Q: What does r2SCAN give for Ni4B3 (C2/c)?
A: The magnetic moment per formula unit is 0.00 μB.

Task: estimate the r2SCAN+rVV10 result for CsK₂TlNbO₃F₃ (#107).
Answer: magnetic moment per formula unit 0.00 μB

Q: What does r2SCAN+rVV10 give for TlSiH₂Br (#11)?
A: The magnetic moment per formula unit is 0.00 μB.

Q: What does r2SCAN give for Sr2RhO4 (I4/mmm) (remark: the magnetic order is undecided)?
A: The magnetic moment per formula unit is 1.11 μB.

Task: estimate the r2SCAN result for phosphorus(V) nitride (#58).
Answer: magnetic moment per formula unit 0.00 μB

Task: estimate the r2SCAN result for β-SnSe (Cmcm).
Answer: magnetic moment per formula unit 0.00 μB

Task: estimate the r2SCAN result for In2Mo5O10 (P-1).
Answer: magnetic moment per formula unit 0.00 μB

Task: estimate the r2SCAN result for Cs₂GeTe₄ (#62).
Answer: magnetic moment per formula unit 0.00 μB

Q: What does r2SCAN give for Sc2(SeO3)3 (P63/m)?
A: The magnetic moment per formula unit is 0.00 μB.

Task: estimate the PBEsol result for Co₁₆CP₁₅ (#8).
Answer: magnetic moment per formula unit 0.00 μB

Q: What does r2SCAN+rVV10 give for TlAgHgTe₂ (#26)?
A: The magnetic moment per formula unit is 0.00 μB.

Q: What does r2SCAN+U give for Mg₃V₂O₅ (#160)?
A: The magnetic moment per formula unit is 0.00 μB.